{"formula": "SrNi2V2O8 (strontium nickel vanadium oxide)", "sg": "I41cd", "xc": "r2SCAN+U shifted to the HSE06 gap", "refractive index at long wavelengths": 2.12, "electronic permittivity": 4.48, "refractive index at 589 nm": 2.19, "birefringence at long wavelengths": 0.034, "birefringence at 589 nm": 0.037, "Abbe number": 23}
{"formula": "bcc vanadium metal", "case": "b.c.c. input cell", "measured": "bulk modulus 161.9 GPa (bcc)", "xc": "r2SCAN", "bulk modulus [GPa]": 194}
{"formula": "a-HfO2-ZrO2-Al2O3-La2O3 (18 mol% ZrO2, 6.2 mol% Al2O3 and 6.2 mol% La2O3, balance HfO2)", "xc": "r2SCAN+rVV10", "remark": "a learned potential made the glass", "density [g/cm³]": 7.851, "Young's modulus [GPa]": 132.262, "mean coordination of the cations": 6.312, "mean bond length [Å]": 2.141, "formation energy [eV/atom]": -3.675}
{"formula": "Ag(100)/CaZn2P2(0001) interface", "xc": "r2SCAN+rVV10", "remark": "this method failed a lab check: work of separation", "work of separation [J/m²]": 1.22}
{"formula": "MgTe2O5(010)/LaBr3(10-11) junction", "xc": "r2SCAN+rVV10 with HSE06 band edges", "valence offset (film less substrate) [eV]": 0.89, "conduction offset (film less substrate) [eV]": -0.24}
{"formula": "Ti2NbPd8", "sg": "C2/m", "case": "(001) surface, 12.0 Å film", "xc": "mBEEF", "computed band gap [eV]": 0.00}
{"formula": "HgAsP", "case": "(11-20) slab, thickness: approx. 9 Å, indexing: ordered cell", "xc": "HSE06", "remark": "doubtful: this k-mesh is coarse for a metal", "ionization potential [eV]": 4.79}
{"formula": "Ru2SiGe", "sg": "P3m1", "xc": "r2SCAN+rVV10", "remark": "doubtful", "density of states within about 0.4 eV of the Fermi level [states/eV per atom]": 0.194}
{"formula": "HgCdTe2(001) [zincblende (100)]/AgI(100) junction", "xc": "r2SCAN+rVV10 with dielectric-dependent hybrid r2SCAN band edges", "remark": "not checked against measurements", "valence offset (film less substrate) [eV]": 0.64, "conduction offset (film less substrate) [eV]": -1.82}
{"formula": "Nb3IBr7", "sg": "P3m1", "xc": "r2SCAN+rVV10", "largest spin moment within a sphere [μB]": 0.18}
{"formula": "Cs3La(N3)6", "sg": "P-1", "xc": "r2SCAN", "mean electron effective mass [electron masses]": 35.00}
{"formula": "MgSb2Se4", "sg": "C2/m", "xc": "r2SCAN+rVV10", "volume [Å³ per atom]": 28.4}
{"formula": "SnOF2", "sg": "P21", "measured": "SnOF2 (cubic): density 4.77 g/cm³", "xc": "r2SCAN", "energy above hull [meV/atom]": 111, "cohesive energy [eV/atom]": 4.19, "density [g/cm³]": 5.72, "formation energy with spin-orbit coupling [eV/atom]": -2.223}
{"formula": "CaAu3Al3", "sg": "P21/m", "xc": "r2SCAN", "mean Bader charge (Ca) [e]": 1.45, "mean Bader charge (Au) [e]": -2.22, "mean Bader charge (Al) [e]": 1.73}
{"formula": "RbO3 (rubidium ozonide)", "sg": "P21", "xc": "MS1", "density of states within about 0.2 eV of the Fermi level [states/eV per atom]": 0.890}
{"formula": "Pd5SnGe (palladium tin germanide)", "sg": "P4/mmm", "xc": "r2SCAN", "bulk modulus [GPa]": 164}